Compound; Space group; Case; Functional; Remark; Result
La-Pd-Pt compound La2PdPt; Amm2; -; r2SCAN meta-GGA; -; volume 25.4 Å³ per atom
cesium cadmium tin selenide Cs2CdSn3Se8; P2_12_12_1; Al_{Sn} defect, position 4a, x/a = 0.23, y/b = 0.43, z/c = 0.98; r2SCAN+rVV10 with HSE06 band edges; further charges may be stable; emission width at 300 K (electron capture at charge 0) 0.43 eV
orthorhombic FeSe2(010) on top of orthorhombic Ag2SeO4(011); -; -; r2SCAN+rVV10; -; "work of separation 0.84 J/m²; shortest distance across 2.11 Å; interface dipole -0.47 eV"
film of tetragonal WSi2(001) on hexagonal InGaO3(10-12); -; -; r2SCAN+rVV10 with HSE06 band edges; this method failed a lab check: a barrier's change between two metals on one substrate; "electron barrier -0.72 eV; hole barrier 4.02 eV"
Hf-Ga compound HfGa; I4_1/amd; -; r2SCAN meta-GGA; -; "mean Bader basin volume (Hf) 16.1 Å³; mean Bader basin volume (Ga) 20.7 Å³"
Ta-Mn compound Ta3Mn2; P4/mmm; -; r2SCAN meta-GGA; -; volume 14.9 Å³ per atom
ThP7; P212121; (001) surface, ending in P over P and P; r2SCAN meta-GGA; -; tensile surface stress averaged over directions 1.4 N/m
Sc4BiSe3; Pmmm; -; HSE06 hybrid DFT; -; density of states within about 0.2 eV of the Fermi level 0.416 states/eV per atom